According to hybrid DFT (HSE06), AgFeF₅ (C2/c, no. 15) has a theoretical band gap of 2.95 eV.

At the GW (G0W0 from HSE06) level, AgCrTe₂ (R3m, no. 160) shows a theoretical band gap of 0.76 eV.

At the hybrid DFT (HSE06) level, CePaC₂ (R-3m, no. 166) shows a theoretical band gap of 0.00 eV.

According to hybrid DFT (HSE06), Si₂As₂O₇ (P-1, no. 2) has a theoretical band gap of 6.02 eV.

At the hybrid DFT (HSE06) level, Ni2AuGa (P4/mmm) (+2.4% biaxial strain in the (001) plane) shows a theoretical band gap of 0.00 eV.

At the hybrid DFT (HSE06) level, HgZnF₅ (C2/c, no. 15) shows a theoretical band gap of 0.00 eV.

At the hybrid DFT (HSE06) level, trisodium borate (P2₁/c, no. 14) shows a theoretical band gap of 4.83 eV.

At the sX-LDA level, Al₂InAs₃ (Cmc2₁, no. 36) (uniaxial [001] strain of -0.75%) shows a theoretical band gap of 1.69 eV.

At the DFT (LDA) level, a film, in (10-10) orientation, of BaGa₅ (thickness: approx. 8 Å) shows a theoretical band gap of 0.00 eV.

At the DFT (r2SCAN) level, MnAl₆Ge₂ (P-62m, no. 189) (at the lattice parameters of MnAl₆Si₂) shows a theoretical band gap of 0.00 eV.

According to hybrid DFT (HSE06), Y2SiBr2 (R-3m) has a theoretical band gap of 0.42 eV.

At the WC level, FeSiAl (I4mm, no. 107) shows a theoretical band gap of 0.00 eV.

According to hybrid DFT (HSE06), samarium orthoaluminate (Pnma, no. 62) (remark: 4f levels left out) has a theoretical band gap of 6.19 eV.

According to hybrid DFT (HSE06), CeNpN₂Te (I4mm, no. 107) has a theoretical band gap of 1.27 eV.

According to hybrid DFT (HSE06), (NH₄)₂S₂O₅ (Pnma, no. 62) has a theoretical band gap of 4.99 eV.

At the DFT (LDA) level, Fr₂KGaCl₆ (Fm-3m, no. 225) shows a theoretical band gap of 3.07 eV.